Computed values

compound, symmetry, theory, remark, largest local spin magnetic moment μ_spin [μ_B]
TiAg, Pmma, LDA (VWN), doubtful: the result may owe much to the strain of another method's geometry, 0.471